## TiIr intermetallic (Amm2, no. 38)
DFT (r2SCAN) results
states at the Fermi level per eV per atom of its element (Ti 3d): 1.04
states at the Fermi level per eV per atom of its element (Ir 5d): 0.39

## Y3NiPd (C2/m)
DFT (r2SCAN) results
states at the Fermi level per eV per atom of its element (Y 4d): 0.92
states at the Fermi level per eV per atom of its element (Ni 3d): 0.33
states at the Fermi level per eV per atom of its element (Pd 4d): 0.11